First-principles data

Compound, Space group, Functional, Calculated minimum direct band gap (G0W0+SOC) [eV], Calculated energy of the minimum direct gap above E_g in G₀W₀ with SO coupling [eV]
orthorhombic GaIn₂N₃, "Pna2₁, no. 33", G0W0 from r²SCAN (with r²SCAN's spin-orbit coupling added), 1.27, 0.00
NaTaN2, R-3m, G0W0 from r²SCAN (with r²SCAN's spin-orbit coupling added), 2.86, 0.61